First-principles data

GeHf3O8 [Pmmm, No. 47]; PW91; unit cell volume 145.9 Å³; number of atoms in the cell 12
RhTa [Pmma, No. 51]; PET-OMAD-S (machine-learned potential); volume of the conventional unit cell 184.6 Å³; number of formula units Z 6; volume per atom 15.38 Å³
Cu15Rh2Y2 [R-3m, No. 166]; r²SCAN; unit-cell volume (hexagonal axes, 57 atoms) 772.4 Å³
TaNbWS6 [Cm]; PBE+D3(BJ); unit cell volume 326.4 Å³; number of atoms in the cell 18
NiCaSi2 [Cmmm, No. 65]; HSE; unit-cell volume 266.5 Å³; number of atoms in the cell 16; volume per atom 16.66 Å³
Ga3Ag2Ca2 [C2/m, No. 12]; r²SCAN; conventional cell volume (14 atoms) 293.7 Å³; volume per atom 20.98 Å³
Sn3NaP3 [Pmc2_1, No. 26]; r²SCAN; cell volume V (14 atoms) 376.7 Å³
Ta2Al3Co3 [C222]; PET-OMat-S (machine-learned potential); cell volume (Z = 2) 224.5 Å³
ReZnB4C16N16 [P-3m1, No. 164]; r2SCAN+rVV10; unit-cell volume 552.5 Å³; number of formula units Z 1
ZrMo2O8 [C2/c]; r²SCAN; unit cell volume (Z = 4) 575.1 Å³; volume per atom 13.07 Å³
PbCaS2 [P4/mmm, No. 123]; PET-OMAD-S (machine-learned potential); unit cell volume 96.97 Å³; number of formula units Z 1; volume per atom 24.24 Å³
Pt2CsS3 [R-3m, No. 166]; GGA-PBE; unit cell volume (hexagonal axes) 967.0 Å³; number of atoms in the cell 36
HfZrSiGeO8 [Imm2]; SevenNet-0 (machine-learned potential); cell volume 261.0 Å³; number of atoms in the cell 24
Mg2CaSe3 [Immm, No. 71]; vdW-DF2; cell volume V 291.1 Å³; number of atoms in the cell 12
GeTiO4 [P-3m1]; rigid-ion Morse (force field); volume of the unit cell 528.1 Å³; number of atoms in the cell 24; volume per atom 22.00 Å³
ZnMgSe2 [Pm, No. 6]; HSE; unit-cell volume 395.0 Å³; number of formula units Z 4; volume per atom 24.69 Å³